Simulation summary

r²SCAN+D3(BJ) predicts that orthorhombic ordered AlP0.6As0.4 in Imm2, orthorhombic (remark: doubtful: it includes the strain energy of another functional's geometry) has an E_form of -0.7 eV per atom. optB86b-vdW gives Ti3O5(OH)2 in C2/m an E_form of -2.6 eV per atom. r2SCAN meta-GGA predicts that rhombohedral Al2 O4 V1 in R-3m, rhombohedral has an E_form of -2.8 eV per atom. SG4 gives Mg3Ir2RhSn3 in P-62m an E_form of -0.4 eV per atom. GGA-PBEsol gives hexagonal P1 Ta2 in P-62m, hexagonal an E_form of -0.7 eV per atom. r²SCAN+rVV10 predicts that ScZn2SbS5O in P1 has an E_form of -1.1 eV per atom. r2SCAN meta-GGA gives Mn2Rh5GeB2 in P4/mbm an E_form of -0.6 eV per atom. r2SCAN meta-GGA gives tetragonal Ba1 Cu1 Mg2 Pt1 in P4/nmm, tetragonal an E_form of -0.4 eV per atom. r2SCAN meta-GGA gives Sr3Pd4Ga2 in C2/m an E_form of -0.7 eV per atom. HSE06 hybrid DFT predicts that orthorhombic Hf1 N1 Ta1 in Pmn21, orthorhombic has an E_form of -1.2 eV per atom. PET-OMAD-S (machine-learned potential) gives hexagonal ordered Sc1.5In0.5N in P63/mmc, hexagonal an E_form of -1.6 eV per atom. GGA-PBEsol gives tetragonal Cd4 S2 Se1 Te1 in I-4, tetragonal an E_form of -0.5 eV per atom. DFT-LDA predicts that hexagonal Ge2 In3 Mg3 Ni1 in P-62m, hexagonal (remark: doubtful: it includes the strain energy of another functional's geometry) has an E_form of -0.2 eV per atom. r2SCAN meta-GGA gives orthorhombic Al5 La1 Ru2 in Immm, orthorhombic an E_form of -0.6 eV per atom. r²SCAN+SOC gives HfTi5In6 in Immm an E_form of -0.3 eV per atom. r²SCAN+rVV10 gives monoclinic Bi2 Nd1 Rb3 Se6 in C2/m, monoclinic an E_form of -1.3 eV per atom. DFT-LDA predicts that TaRuFe2 in P4/mmm (remark: doubtful) has an E_form of -0.1 eV per atom. r2SCAN meta-GGA gives orthorhombic Ho2 In1 Ni2 in Cmmm, orthorhombic an E_form of -0.6 eV per atom. MS1 predicts that CaMg2Cu2 in I4/mmm has an E_form of -0.1 eV per atom. HSE06 hybrid DFT gives hexagonal K1 Sb1 Sr1 in P63/mmc, hexagonal an E_form of -0.9 eV per atom. HSE06 hybrid DFT predicts that rhombohedral Ga1 Te1 Y2 in R-3m, rhombohedral (remark: doubtful: it includes the strain energy of another functional's geometry) has an E_form of -1.1 eV per atom. r²SCAN+rVV10 predicts that orthorhombic Cl4 Cs1 Pd1 Tl1 in Pmmm, orthorhombic has an E_form of -1.3 eV per atom. r2SCAN meta-GGA predicts that tetragonal Ga1 In1 N4 Sc2 in P4mm, tetragonal has an E_form of -1.1 eV per atom. rMS-RPBEl predicts that hexagonal Ni2 Si3 in P63/mmc, hexagonal has an E_form of -0.4 eV per atom.